DFT results

- CoPt3 (P4/mmm): EAM (force field) unit cell volume 55.86 Å³, number of atoms in the cell 4
- Pb7S2Se2Te3 (R-3m): MACE-MPA-0 (machine-learned potential) unit cell volume (hexagonal axes) 1323 Å³, number of formula units Z 3, volume per atom 31.50 Å³
- HfP2O6Cl2 (P-3m1): vdW-DF-C09 (remark: doubtful: it relaxed to a cell whose proportions differ from the given one's by over 8%) unit cell volume (11 atoms) 166.8 Å³
- Cu7Sb (Fm-3m): GGA-PBEsol unit cell volume (Z = 4) 408.6 Å³, volume per atom 12.77 Å³
- CuNi2Br6 (P-1): r2SCAN+U+rVV10 unit cell volume (9 atoms) 215.8 Å³, volume per atom 23.98 Å³
- CsBaVSe4 (P2_1/m): r2SCAN+rVV10 unit cell volume 456.1 Å³, number of formula units Z 2
- NaAuGeTe3 (P2_1/m): r2SCAN+rVV10 unit cell volume (Z = 2) 353.0 Å³, volume per atom 29.42 Å³
- MoRuB (Pmma): r2SCAN meta-GGA unit cell volume (18 atoms) 207.0 Å³, volume per atom 11.50 Å³
- KS (P63/mmc): r2SCAN meta-GGA unit cell volume (8 atoms) 240.6 Å³
- InGaNAs (Pm): PET-OMat-S (machine-learned potential) unit cell volume 155.1 Å³, number of atoms in the cell 8, volume per atom 19.38 Å³
- β-Mn-type Mo3Al2C: r2SCAN meta-GGA unit cell volume (24 atoms) 321.8 Å³, volume per atom 13.41 Å³
- PbMgSe2 (P-6m2): PBE+D3(BJ) unit cell volume (Z = 2) 261.3 Å³
- orthorhombic potassium thioantimonate: MS2 unit cell volume 942.1 Å³, number of atoms in the cell 32
- Sr3AuGa3Ge2 (P-62m): r2SCAN meta-GGA unit cell volume (9 atoms) 211.8 Å³, volume per atom 23.53 Å³
- Zr3Ti2O10 (C2/m): MACE-MPA-0 (machine-learned potential) unit cell volume 329.9 Å³, number of formula units Z 2
- Ti8PtAg3 (P4/mmm): r2SCAN meta-GGA unit cell volume (Z = 1) 202.4 Å³